Calculated properties

Within DFT-r2SCAN, cubic Cr3Pt (Pm-3n) (600 K) (remark: metallic, and in good metals electrons carry most of the heat; the lattice part leaves out scattering by electrons, so may be too high) is found to have a lattice thermal conductivity of 6.0 W/(m K), an isotopically pure lattice thermal conductivity of 6.1 W/(m K), a lattice thermal conductivity in 100 nm grains of 4.5 W/(m K), a lattice thermal diffusivity of 2.1 mm²/s, an isochoric heat capacity of 2.92 MJ/(m³ K) and a heat capacity weighted anharmonic linewidth percent of frequency of 1.0.
Within DFT-r2SCAN, cubic IrSbTe (P213) is found to have a bulk modulus of 133 GPa.
NaNO3(10-14) with a CaCO3(10-14) overlayer was studied in r²SCAN+rVV10, where its work of separation equals 0.824 J/m², its shortest distance across equals 2.29 Å and its interface dipole equals 0.206 eV.
F on O's site next to F on O's site in α-quartz GeO2 (P3121) was studied in DFT-r2SCAN, where its metastable transition level above valence band (+2/+1) equals 2.76 eV, its metastable transition level above valence band (+1/0) equals 1.68 eV and its metastable transition level above valence band (-1/-2) equals 4.04 eV.
Within PET-MAD-S 1.6 (machine-learned potential), CaAuAs (P-6m2) (+4.5% uniaxial strain along [1-100]) is found to have a lowest optical phonon at the zone centre (negative if imaginary) of 51.86 cm⁻¹.
a TiN/InGaAs2(110) stack was studied in r²SCAN with HSE06 band edges (remark: this method failed a lab check: a barrier's change between two contacts on one III–V crystal; this method failed a lab check: a barrier's change between two nitrides or other such compounds on Si or Ge), where its hole barrier equals 0.69 eV.
monoclinic Ca2Pb3O8 (C2/m) was studied in DFT-r2SCAN, where its volume equals 15.3 Å³ per atom.
Within DFT-r2SCAN, tetragonal Sc5ZrPd4 (P4/mmm) is found to have a shear modulus of 41.9 GPa, a Young's modulus of 111 GPa, a Poisson ratio of 0.32, a density of 6.47 g/cm³, a hydrostatic bulk modulus of 104 GPa and a universal anisotropy index of 0.05.
monoclinic Sr2In2O5 (C2/m) was studied in DFT-r2SCAN, where its nearest neighbours (In–O) equals 2.13 Å and its nearest neighbours (Sr–O) equals 2.45 Å.
Within DFT-r2SCAN, CaAg (Pm-3m) is found to have a plasma frequency of 6.60 eV, a rms Fermi velocity of 7.31 ×10⁵ m/s and a resistivity times mean free path of 9.24 ×10⁻¹⁶ Ω m².
A defect pair of a Cl substitutional on O and a Mg substitutional on Ga in β-gallium oxide (C2/m) was studied in DFT-r2SCAN, where its lowest energy found relative to the nearest pair (charge 0, 3.53 Å apart) equals 0.27 eV, its lowest energy found relative to the nearest pair (charge 0, 3.65 Å apart) equals 0.30 eV and its lowest energy found relative to the nearest pair (charge 0, 4.4 Å apart) equals 0.36 eV.
monoclinic V5Pd4Au6 (C2/m) was studied in DFT-r2SCAN, where its bulk modulus equals 145 GPa.
Experimentally, the interface of Ga2O3 with HfO2 has a valence band offset of 0.5 eV (HfO2's edge is the higher, Ga2O3 is beta phase). Experimentally, the interface of HfO2 with Ga2O3 has a conduction band offset of 1.3 eV (HfO2's edge is the higher, single crystal, HfO2 by ALD, XPS Kraut method). Within r²SCAN+rVV10 with HSE06 band edges, Fm-3m HfO2(110) on R-3c Ga2O3(01-12) is found to have a valence offset (film less substrate) of 0.67 eV and a conduction offset (film less substrate) of 1.47 eV.
triclinic RbNa2AgF8 (P-1) was studied in DFT-HSE06, where its computed band gap equals 2.32 eV.
ZrMoN (P31m) was studied in DFT-PBEsol, where its volume equals 13.5 Å³ per atom.
Within r²SCAN+rVV10, Rb5K3H8 (R-3m) is found to have an electron density of states mass of 0.72 m_e, an effective density of conduction states at 300 K of 1.5e+19 per cm³, a distance to the next conduction band of 0.00 eV, a hole mass of 1.5 m_e, a hole density of states mass of 2.8 m_e and an effective density of valence states at 300 K of 1.2e+20 per cm³.
spinel zirconium(IV) nitride was studied in HSE06 with spin–orbit coupling, where its undoped carriers of each sign (900 K) equals 7.6e+15 per cm³.
triclinic (C4H10N2)(C6H6O2) (P-1) was studied in r²SCAN and r²SCAN+rVV10, where its electronic permittivity equals 2.76, its ionic permittivity equals 0.79, its refractive index equals 1.66, its birefringence equals 0.227, its reflectance below the gap equals 0.062 and its electronic polarisability equals 20.8 Å³ per formula unit.
Within r²SCAN+U, rhombohedral NiSnO3 (nickel stannate) (R-3) is found to have a hole mass (in the ab plane) of 4.4 m_e.
Within r²SCAN+rVV10 shifted to the HSE06 gap, rhombohedral ordered Sn0.5Ge0.5Se (R3m) is found to have a computed onset above band gap of 1.16 eV, an onset of direct absorption at 10 per μm of 1.53 eV, a direct absorption at 589 nm of 21 per μm and an efficiency of an ideal solar cell 0.5 μm thick by direct absorption of 1.0 %.
Within DFT-PBEsol, the tetragonal CoNiCu(100) surface (P4/nmm) (3.7 Å thick film) is found to have a density of states within about 0.2 eV of the Fermi level of 0.990 states/eV per atom, a spin polarisation near the Fermi level of -66.85 % and a largest spin moment on one atom of 1.893 μB.
Within r²SCAN+rVV10 with HSE06 band edges, Pnnm PtGe2(110) on Pca21 ZrO2(110) (remark: this method failed a lab check: a barrier's change between two metals on one substrate) is found to have an electron barrier of 1.64 eV and a hole barrier of 3.86 eV.
H at an interstitial site in tetragonal aluminum sulfide was studied in DFT-HSE06, where its transition level above valence band (+1/-1) equals 2.07 eV and its transition level below conduction band (+1/-1) equals 0.52 eV.
DyScSb (P4/nmm) was studied in r²SCAN+rVV10, where its resistivity times mean free path along worst axis equals 60.2 ×10⁻¹⁶ Ω m² and its spin polarisation of current equals 1 %.